{"compound": "FeRh6Ir", "space_group": "P4/mmm", "method": "r²SCAN", "average Bader volume per Fe atom [Å3]": 10.0, "average Bader volume per Rh atom [Å3]": 14.0, "average Bader volume per Ir atom [Å3]": 15.1}
{"compound": "RbGaS2", "space_group": "C2/c, no. 15", "method": "r²SCAN+rVV10", "average Bader volume per Rb atom [Å3]": 27.0, "average Bader volume per Ga atom [Å3]": 12.4, "average Bader volume per S atom [Å3]": 32.1}
{"compound": "LaCoSn2", "space_group": "Cmcm, no. 63", "method": "r²SCAN", "average Bader volume per La atom [Å3]": 23.1, "average Bader volume per Co atom [Å3]": 17.4, "average Bader volume per Sn atom [Å3]": 26.6}
{"compound": "SrNi4Al8", "space_group": "I4/mmm, no. 139", "method": "r²SCAN", "average Bader volume per Sr atom [Å3]": 16.1, "average Bader volume per Ni atom [Å3]": 19.7, "average Bader volume per Al atom [Å3]": 11.9}
{"compound": "Sc2ZrAg", "space_group": "Imm2, no. 44", "method": "r²SCAN", "average Bader volume per Sc atom [Å3]": 14.2, "average Bader volume per Zr atom [Å3]": 28.7, "average Bader volume per Ag atom [Å3]": 30.2}
{"compound": "PrMo6Se8 Chevrel phase", "method": "r²SCAN", "average Bader volume per Pr atom [Å3]": 21.1, "average Bader volume per Mo atom [Å3]": 14.2, "average Bader volume per Se atom [Å3]": 26.3}
{"compound": "Cu4Au3Ga", "space_group": "Immm, no. 71", "method": "r²SCAN", "average Bader volume per Cu atom [Å3]": 11.4, "average Bader volume per Au atom [Å3]": 18.7, "average Bader volume per Ga atom [Å3]": 12.2}
{"compound": "Cu4Zn2Ge", "space_group": "Cmmm, no. 65", "method": "r²SCAN", "average Bader volume per Cu atom [Å3]": 12.5, "average Bader volume per Zn atom [Å3]": 13.6, "average Bader volume per Ge atom [Å3]": 16.4}
{"compound": "LaMg6Zn6", "space_group": "Immm", "method": "r²SCAN", "average Bader volume per La atom [Å3]": 26.1, "average Bader volume per Mg atom [Å3]": 8.1, "average Bader volume per Zn atom [Å3]": 27.2}
{"compound": "TiCoPd", "space_group": "C2/m, no. 12", "method": "r²SCAN", "average Bader volume per Ti atom [Å3]": 9.7, "average Bader volume per Co atom [Å3]": 13.8, "average Bader volume per Pd atom [Å3]": 18.2}
{"compound": "YSc2Mg5", "space_group": "I4/mmm, no. 139", "method": "r²SCAN", "average Bader volume per Y atom [Å3]": 23.8, "average Bader volume per Sc atom [Å3]": 18.6, "average Bader volume per Mg atom [Å3]": 26.2}
{"compound": "Na2CaZnBi2", "space_group": "Pmc2_1, no. 26", "method": "r²SCAN+rVV10", "average Bader volume per Na atom [Å3]": 11.0, "average Bader volume per Ca atom [Å3]": 15.5, "average Bader volume per Zn atom [Å3]": 20.9, "average Bader volume per Bi atom [Å3]": 53.2}
{"compound": "Sr2GaBr", "space_group": "P2_1/m, no. 11", "method": "r²SCAN+rVV10", "average Bader volume per Sr atom [Å3]": 22.5, "average Bader volume per Ga atom [Å3]": 40.3, "average Bader volume per Br atom [Å3]": 40.6}
{"compound": "ZrTeSe", "space_group": "C2/m, no. 12", "method": "r²SCAN+rVV10", "average Bader volume per Zr atom [Å3]": 14.1, "average Bader volume per Te atom [Å3]": 39.5, "average Bader volume per Se atom [Å3]": 32.1}
{"compound": "Sc2Pd3Sn2", "space_group": "R3m, no. 160", "method": "r²SCAN", "average Bader volume per Sc atom [Å3]": 11.2, "average Bader volume per Pd atom [Å3]": 21.5, "average Bader volume per Sn atom [Å3]": 23.7}
{"compound": "ZrMnRuRh", "space_group": "F-43m, no. 216", "method": "r²SCAN", "average Bader volume per Zr atom [Å3]": 12.4, "average Bader volume per Mn atom [Å3]": 11.6, "average Bader volume per Ru atom [Å3]": 19.4, "average Bader volume per Rh atom [Å3]": 19.3}